formula; space group; case; method; theoretical band gap [eV]
Nb-W-Mo compound NbW2Mo3; Cmmm; (010) facet, film 14.2 angstroms in thickness; PBEsol; 0.00